formula  space group  functional  result
CrRhBr6  C2  r2SCAN+U+rVV10  effective mass of electrons in the layer plane 3.1 m_e; conduction-band density-of-states effective mass 2.1 m_e; effective density of states for electrons at room temperature 7.9e+19 per cm³; energy difference from the first conduction band to the next with the same spin 0.02 eV; energy of the opposite-spin conduction band minimum above the CBM 0.16 eV; hole mass 3.1 m_e
As2O3  C2  r2SCAN+rVV10  effective mass of electrons in the layer plane 1.0 m_e; conduction-band density-of-states effective mass 1.4 m_e; effective density of states for electrons at room temperature 4.3e+19 per cm³; energy separation to the next conduction band 0.72 eV; hole mass 1.3 m_e; in-plane hole effective mass m*h,∥ 1.0 m_e
TiOS  P21/m  r2SCAN+rVV10  effective mass of electrons in the layer plane 1.5 m_e; conduction-band density-of-states effective mass 5.1 m_e; effective density of states for electrons at room temperature 2.9e+20 per cm³; energy separation to the next conduction band 0.23 eV; hole mass 0.46 m_e; in-plane hole effective mass m*h,∥ 0.31 m_e
Re2O5(SO4)2  Pbcm  r2SCAN+rVV10  effective mass of electrons in the layer plane 3.8 m_e; conduction-band density-of-states effective mass 11 m_e; effective density of states for electrons at room temperature 8.7e+20 per cm³; energy separation to the next conduction band 0.00 eV; hole mass 19 m_e; in-plane hole effective mass m*h,∥ 14 m_e
Cd(XeF2)(BF4)2  P21/c  r2SCAN+rVV10  effective mass of electrons in the layer plane 2.0 m_e; conduction-band density-of-states effective mass 4.2 m_e; effective density of states for electrons at room temperature 2.1e+20 per cm³; energy separation to the next conduction band 0.10 eV; hole mass 14 m_e; in-plane hole effective mass m*h,∥ 9.1 m_e
MgPtCl6  C2/m  r2SCAN+rVV10  effective mass of electrons in the layer plane 1.8 m_e; conduction-band density-of-states effective mass 4.1 m_e; effective density of states for electrons at room temperature 2.1e+20 per cm³; energy separation to the next conduction band 0.10 eV; hole mass 1.8 m_e; in-plane hole effective mass m*h,∥ 1.2 m_e
HfTeSe4  C2/m  r2SCAN+rVV10  effective mass of electrons in the layer plane 0.15 m_e; conduction-band density-of-states effective mass 0.24 m_e; effective density of states for electrons at room temperature 3e+18 per cm³; energy separation to the next conduction band 0.31 eV; hole mass 0.23 m_e; in-plane hole effective mass m*h,∥ 0.18 m_e
RbH2SI  Pmma  r2SCAN+rVV10  effective mass of electrons in the layer plane 0.47 m_e; conduction-band density-of-states effective mass 0.44 m_e; effective density of states for electrons at room temperature 7.3e+18 per cm³; energy separation to the next conduction band 0.64 eV; hole mass 1.6 m_e; in-plane hole effective mass m*h,∥ 2.3 m_e